Simulation summary

Calculations on RbCuMoBr6 [C2] with r2SCAN+U+rVV10 yield a total magnetic moment per formula unit of 0.00 μB.
With LDA, we obtain for RePbF₆ [R3̄, No. 148] (remark: another spin order may be lower) a magnetic moment of 3.00 μB per formula unit.
With r2SCAN, we obtain for BaRuIrB2 [I-4m2] a magnetic moment per formula unit of 0.00 μB.
With r2SCAN, we obtain for LaBN [Cmcm, No. 63] a total magnetization per formula unit of 0.00 μ_B.
Calculations on VGaS₂Se₂ [Pm, No. 6] with LDA yield a total magnetization per formula unit of 0.00 μ_B.
With HSE06, we obtain for AuYTe₂ [P3m1, No. 156] a net moment of 0.00 μB/formula unit.
Calculations on HfPtBa₂O₆ [P6₃/mmc, No. 194] with r2SCAN yield a total spin moment of 0.00 μB per formula unit.
With HSE06+D3, we obtain for PbHg3Si2F18 [P-3] a magnetic moment of 0.00 μB/formula unit.